Task: estimate the r²SCAN result for Zr5Ga6 (Cmmm).
Answer: colour CIELAB (L*) 73, colour CIELAB (a*) 2, colour CIELAB (b*) 2 and colour CIELAB (C*) 3

Task: estimate the r2SCAN+rVV10 result for BaCuSb3 (Cmcm).
Answer: theoretical band gap with spin-orbit coupling 0.00 eV

Task: estimate the r²SCAN result for V_N^× in Li9W11N20 (#12) (N-rich growth conditions).
Answer: defect formation energy 1.22 eV

Task: estimate the r2SCAN+rVV10 result for CsRbP3 (#69).
Answer: energy above hull 2 meV/atom, cohesive energy 3.04 eV/atom and density 3.11 g/cm³

Task: estimate the MS1 result for Sc3Zn2Ga (#164).
Answer: density of states within about 0.2 eV of the Fermi level 0.707 states/eV per atom

Task: estimate the r²SCAN result for V4MnFe2 (I4/mmm).
Answer: energy of formation -0.12 eV/atom

Q: What does r²SCAN give for Mg4RhPt3 (#123)?
A: The permittivity at 633 nm (ε1) is -15 and the permittivity at 633 nm (ε2) is 16.

Task: estimate the r²SCAN result for LaCuAlSi2 (I-4m2).
Answer: plasma frequency 4.82 eV, rms Fermi velocity 6.51 ×10⁵ m/s, resistivity times mean free path 14.3 ×10⁻¹⁶ Ω m², lowest plasma frequency 3.78 eV, highest plasma frequency 6.42 eV and resistivity times mean free path along best axis 8.25 ×10⁻¹⁶ Ω m²

Q: What does r²SCAN give for Ti3Ag4 (#139)?
A: The lowest optical phonon at the zone centre (negative if imaginary) is 85.25 cm⁻¹.

Q: What does r2SCAN+rVV10 give for HfGeTe (#129)?
A: The states at Fermi level with spin-orbit coupling is 0.20 per eV per atom.

Task: estimate the rev-vdW-DF2 result for Ta2Te3 (#12).
Answer: theoretical band gap 0.00 eV

Task: estimate the r²SCAN result for K2CaMgF6 (P4/mmm).
Answer: energy of formation -3.62 eV/atom

Q: What does GFN1-xTB (tight binding) give for Sn3Ge4C (P3m1) (at 6 GPa)?
A: The lowest optical phonon at the zone centre (negative if imaginary) is -39.71 cm⁻¹.

Q: What does r2SCAN+rVV10 give for C5H12N2O3 (#13)?
A: The mean electron mass is 2.50 m_e.

Q: What does r²SCAN give for Cr2RuRh (#8)?
A: The energy of formation is 0.03 eV/atom.

Task: estimate the r2SCAN+U result for MnSnVF6 (P-31c).
Answer: other spins edge below the valence band top 1.60 eV and other spins edge above the conduction band bottom 0.11 eV